Compound  Symmetry  System  Functional  Remark  Result
2L-HgI2  -  -  r2SCAN+rVV10  -  energy per unit area required to separate the layers 0.212 J/m^2; shear-mode force constant per unit area 14.6 GPa/nm; interlayer gap measured between outermost atom centers 2.76 angstrom
PbPdTeO6  P-31c  -  r²SCAN  -  Pb-site V_zz -14.2 ×10²¹ V/m²; EFG asymmetry parameter η at the Pb site 0.00; Te-site V_zz 5.54 ×10²¹ V/m²; EFG asymmetry parameter η at the Te site 0.00; O-site V_zz -13.5 ×10²¹ V/m²; EFG asymmetry parameter η at the O site 0.43
chalcopyrite GaSb0.5As0.5  -  (102) slab  r²SCAN  on (102), C next to Ga, H to As and Ga  CH4 dissociation barrier starting from the gas-phase molecule at the r2SCAN level 1.831 eV; kinetic barrier to dissociation of surface-bound CH4 with the r2SCAN meta-GGA 1.92 eV; r2SCAN transition-state energy for CH4 dissociation 1.83 eV
YbAlAsO  Pmc2_1, no. 26  -  r2SCAN shifted to the HSE06 gap  -  n_∞ 2.89; ion-clamped dielectric constant 8.34; RI at 589 nm 2.60; birefringence Δn at long wavelengths 0.216; birefringence (λ = 589 nm) 0.341; direct optical absorption onset E_onset at 1 μm⁻¹ 1.46 eV
3R-GaSe  -  electron transport  HSE06 + spin-orbit coupling  -  (S²σ/τ)_max at room temperature 23 ×10¹⁰ W/(m K² s); (S²σ/τ)_max at T = 600 K 59 ×10¹⁰ W/(m K² s); (S²σ/τ)_max at T = 900 K 94 ×10¹⁰ W/(m K² s)
PdCu4  I4/m, no. 87  -  MACE-MPA-0 (machine-learned potential)  -  min. optical phonon freq. at Γ (imag. as negative) 129.8 cm-1
ordered Sc3PTe1.5Se0.5  C2/m, no. 12  -  r²SCAN  -  absorption cross section per unit volume of a small sphere in water from 400 to 700 nm 13 μm²/μm³; absorption cross section per unit volume of a small sphere in water from 700 to 1350 nm 12 μm²/μm³
HfFeIr6  Fm-3m, no. 225  -  SevenNet-0 (machine-learned potential)  not the ground state  formation enthalpy -0.36 eV atom⁻¹
Fe21Al2B6  Fm-3m  -  revTPSS  the magnetic order is undecided  magnetic moment 1.45 Bohr magnetons per atom
ordered Ba0.5Ca0.5Si2  C222_1, no. 20  -  LDA (VWN)  -  N(E) within ~0.4 eV of E_F 0.243 states/eV per atom
ordered Hf0.5Ti1.5Ge  Fmm2, no. 42  -  r²SCAN  -  calculated density 7.628 g/cc; mean nearest-neighbour (NN) spacing 2.655 angstrom; a 5.127 angstrom; lattice constant b 9.001 angstrom; c lattice constant 8.818 angstrom; average distance from Hf to its 15 nearest neighbors 3.077 angstrom
Ta2NbRuPt2  Pmma, no. 51  -  r²SCAN  -  average Bader charge of Ta 1.26 e; average Bader charge of Nb 1.09 e; average Bader charge of Ru -1.00 e; average Bader charge of Pt -1.30 e